Calculated properties

Crystal, Space group, System, Theory, Remark, Result
In5S5Br, "Pmn2_1, orthorhombic", -, HSE06 + spin-orbit coupling, -, "conductivity-to-relaxation-time ratio (undoped, a direction, 900 K) 0.00023 ×10¹⁸ per Ω m s; b-axis electrical conductivity per relaxation time σ/τ of the undoped material at 900 K 6.8e-05 ×10¹⁸ per Ω m s; relaxation-time-normalized electrical conductivity of the undoped crystal parallel to the c axis at 900 K 0.00016 ×10¹⁸ per Ω m s"
Sc2Rh4GeSi, "Amm2, orthorhombic", -, DFT-r2SCAN, -, first-neighbor distance r(Rh–Si) 2.43 Å; first-neighbor distance r(Rh–Ge) 2.50 Å; first-neighbor distance r(Sc–Rh) 2.78 Å
V12Co, R-3m, -, DFT-r2SCAN, -, volume per atom 13.5 A^3/atom
KYCuBr6, "C2, monoclinic", -, DFT-HSE06, -, calculated bandgap energy 2.24 eV
Ca2InN, "Cmcm, orthorhombic", hole carriers, r²SCAN + spin-orbit coupling, "The undoped crystal's own electrons and holes change the coefficient by 10 μV/K or more up to 10²¹ per cm³ at 300 K, up to 10²¹ at 600 K and up to 10²¹ at 900 K, and the second set's often at heavier doping and lower temperature too. Those values hang on the overlap, and on giving electrons and holes the same relaxation time. r2SCAN can close a real gap. HSE06 gives these bands no gap", highest power factor normalised by the relaxation time at 300 K 2.2 ×10¹⁰ W/(m K² s); highest power factor normalised by the relaxation time at 600 K 2.8 ×10¹⁰ W/(m K² s); highest power factor normalised by the relaxation time at 900 K 1.8 ×10¹⁰ W/(m K² s)
HfTi2C, "R-3m, rhombohedral", -, DFT-r2SCAN, -, g(EF) 0.69 per eV per atom
TiW3, Immm, -, DFT-r2SCAN, -, B0 256 GPa
Ra4CeMn3O12, R-3m, -, r²SCAN+U, -, largest spin magnetic moment in an atom-centered sphere 2.59 μ_B
Y4SiTeSe2, "P2/m, monoclinic", -, r²SCAN+rVV10, -, occupied Te 5p band center relative to the Fermi level -4.34 eV; per-atom electron population of the occupied Se(4p) states 4.6; occupied Se 4p band center relative to the Fermi level -4.79 eV
YHfPt, "P4/nmm, tetragonal", -, DFT-r2SCAN, -, density of states at the Fermi level with spin-orbit coupling 1.01 per eV per atom; SOC-corrected cohesive energy 6.03 eV per atom
Ta3V3C, Fd-3m, -, DFT-PBEsol, -, heat of formation -0.32 eV per atom
CrIr5, "Cmmm, orthorhombic", -, DFT-r2SCAN, -, EFG Vzz (Cr) 0.92 ×10²¹ V/m²; asymmetry parameter of the electric field gradient at Cr 0.59; unsigned quadrupole coupling constant (QCC) of Cr 3.33 MHz; highest NQR transition frequency for Cr 1.76 MHz
MgZnGa2Al2O8, "Imm2, orthorhombic", -0.5% biaxial strain in the (001) plane, DFT-HSE06, -, maximum distance from Mg to its first-shell neighbors 1.965 Å; strain perpendicular to the (001) plane 0.562 %
BaGa2B2O7, "Cmcm, orthorhombic", hole carriers, HSE06 + spin-orbit coupling, -, Seebeck coefficient at 600 K and a carrier concentration of 1e+18 cm⁻³ 794 μV K⁻¹; Seebeck coefficient at 600 K and a carrier concentration of 1e+19 cm⁻³ 596 μV K⁻¹; Seebeck coefficient at 600 K and a carrier concentration of 1e+20 cm⁻³ 397 μV K⁻¹; Seebeck coefficient at 600 K and a carrier concentration of 1e+21 cm⁻³ 199 μV K⁻¹
VAuGa2, P4/mmm, -, DFT-HSE06, -, D(E) averaged from about 0.2 eV below to about 0.2 eV above EF 0.297 states/eV per atom; average electron speed at the Fermi level 4.635 10⁵ m/s
Rh2Bi, "Fm-3m, cubic", -, DFT-r2SCAN, -, B0 150 GPa
V3Cu2, "I4/mmm, tetragonal", "Pd replacing Cu, 1 in 10", HISS, -, D(E) averaged from about 0.4 eV below to about 0.4 eV above EF 0.491 states/eV per atom
GaSb/InAs0.875Sb0.125 on Al0.75Ga0.25Sb(001), -, -, HSE06 + spin-orbit coupling, -, barrier height for electrons going from the first layer to the second layer -0.825 eV; barrier height for holes going from the first layer to the second layer 0.440 eV; calculated energy gap of the first layer 0.503 eV; calculated energy gap of the second layer 0.118 eV
PdSeO4, C2/c, "(110) surface, ending in half a plane of Pd over 2 O, from the bulk band edges", DFT-r2SCAN, -, surface electron affinity (EA) 5.34 eV
InSb2S4F, "C2/m, monoclinic", -, r²SCAN+rVV10, -, B0 31 GPa
TiV3O9, "Cc, monoclinic", -, r²SCAN+U, -, elastic constant C44 19.7 GPa; elastic constant C55 41.5 GPa; elastic constant C66 40.3 GPa; elastic constant C15 -8.2 GPa; elastic constant C25 4.9 GPa; elastic constant C35 10.8 GPa
Fe2CrAl, "P4/mmm, tetragonal", -, DFT-r2SCAN, -, EFG Vzz (Al) -1.08 ×10²¹ V/m²; asymmetry parameter of the electric field gradient at Al 0.00; unsigned quadrupole coupling constant (QCC) of Al 3.85 MHz; highest NQR transition frequency for Al 1.15 MHz
CrPSe3S, "C2/m, monoclinic", -, r²SCAN+rVV10, -, conduction-band effective mass 0.86 m₀
Cu2SiTe3, "Cc, monoclinic", -, DFT-HSE06, -, calculated direct gap Eg^dir 1.00 eV; calculated band gap including spin-orbit coupling 0.67 eV; calculated SOC-corrected minimum direct gap 0.80 eV
Cs3Na2SnP3, Cmce, -, r²SCAN+rVV10, without LO-TO splitting, highest phonon wavenumber at q = 0 (without LO–TO splitting) 304 cm-1
ericlaxmanite (Cu4O(AsO4)2), -, -, DFT-r2SCAN, -, B0 75 GPa
Nb4Au2CN, "P-3m1, trigonal", -, DFT-r2SCAN, -, density of states at the Fermi level with spin-orbit coupling 0.50 per eV per atom
Na2InCrS4, P2/m, -, r²SCAN shifted to the HSE06 gap, -, "refractive index along c* at a wavelength of 589 nm 2.44; n (E ∥ a, λ = 589 nm) 2.67; refractive index along the b axis at 589 nm 2.70"
Sr11Bi10, "I4/mmm, tetragonal", -, r²SCAN+rVV10, -, Sr 4d partial density of states at the Fermi level per eV per Sr atom 0.10; Bi 6s partial density of states at the Fermi level per eV per Bi atom 0.018; Bi 6p partial density of states at the Fermi level per eV per Bi atom 0.34
Cu2MnCr3Se8, "R-3m, rhombohedral", -, DFT-r2SCAN, -, Cu 3d partial density of states at the Fermi level per eV per Cu atom 0.31; Mn 3d partial density of states at the Fermi level per eV per Mn atom 0.11; Cr 3d partial density of states at the Fermi level per eV per Cr atom 0.18; Se 4p partial density of states at the Fermi level per eV per Se atom 0.34
Cs3ReF8, "P6_3mc, hexagonal", -, DFT-r2SCAN, -, depth of the opposite-spin VBM below the overall VBM 1.31 eV; energy separation between the spin-up and spin-down conduction band minima 0.33 eV
C10H24P2O4, "C2/m, monoclinic", +1% uniaxial strain along [001], rVV10, -, lattice parameter along the a axis 12.27 Å; cell parameter along the b axis 8.590 Å; unit cell dimension c 8.081 Å; D_calc 1.203 g/cm3; nearest-neighbor distance averaged over all atoms 1.213 Å; shortest bond length from O to its first coordination sphere 1.270 Å